Calculated properties

At the r2SCAN level, WCr3Ni12 (P4/mmm) shows a conventional cell volume (16 atoms) of 179.5 Å³.